Calculated properties

Within r²SCAN+rVV10, LiMg₆Ga₂AlTe₉ in C222 is found to have a theoretical Kane energy at the minimum direct band gap of 3.47 eV.
Within DFT (r2SCAN), Ba₂LuSi₂O₂S₄F₃ in P4/mmm (gap: HSE06, wavelength: 589, thickness: 500) is found to have a theoretical Kane energy at the minimum direct band gap of 0.00 eV.
Within DFT (r2SCAN), Pb₂Pa₂O₇ in Cmmm (gap: HSE06, wavelength: 589, thickness: 500) is found to have a theoretical Kane energy at the minimum direct band gap of 0.00 eV.